At the r2SCAN+U level, Co-Cl boracite (Co₃B₇O₁₃Cl) in R3c, #161 shows a 3d orbital population per Co atom (occupied states) of 7.2, a Co 3d-band center vs. VBM (occupied states) of -2.47 eV, a 2p orbital population per B atom (occupied states) of 1.1, a B 2p-band center vs. VBM (occupied states) of -5.94 eV, a 2p orbital population per O atom (occupied states) of 5.0 and an O 2p-band center vs. VBM (occupied states) of -3.78 eV. According to DFT-r2SCAN, Rb2HOBr in P21/m (+0.5% uniaxial strain along [001]) has a min. optical phonon freq. at Γ (imag. as negative) of 36.67 cm-1, a ⟨ε_∞⟩ of 2.411 and a mean long-wavelength refractive index of 1.553. According to DFT-HSE06, LaCo₂Ga₂B in P4/mmm, #123 (+2.25% shear strain between [100] and [001]) has a net magnetic moment μ of 0.3 μB/atom. At the DFT-r2SCAN level, a Sr₃Cu₂In₄(110) slab in C2/m, #12 (17.2 Å film) shows an average nearest-neighbor distance of 2.889 Å, a film thickness t from the outermost nuclear positions of 15.49 Å and a shortest interatomic distance of 2.650 Å. According to DFT-r2SCAN, TiVZn₂ in P4/mmm, #123 has a volume-specific absorption cross-section σ_abs/V of a small sphere in H₂O (400–700 nm) of 15 μm²/μm³ and a volume-specific absorption cross-section σ_abs/V of a small sphere in H₂O (700–1350 nm) of 5.2 μm²/μm³. According to DFT-r2SCAN, the CoSi/AlN (0001) metal-semiconductor junction has an interface energy per unit area of 2.68 J m⁻². At the DFT-r2SCAN level, the (101) surface of K2HgCl4·H2O in Pbam (ending in K over KH, from the bulk band edges) shows a surface EA of 3.3 eV. At the r2SCAN with spin–orbit coupling level, 1T-SnSeS (remark: The undoped crystal's own electrons and holes change the coefficient by 10 μV/K or more up to 10¹⁸ per cm³ at 900 K, and the second set's often at heavier doping and lower temperature too. Those values hang on the gap, and on giving electrons and holes the same relaxation time. r2SCAN usually makes a gap too narrow. HSE06 gives these bands a gap of 1.48 eV) shows an undoped conductivity σ divided by scattering time τ at 600 K of 0.00034 ×10¹⁸ per Ω m s and an undoped conductivity σ divided by scattering time τ at 900 K of 0.024 ×10¹⁸ per Ω m s.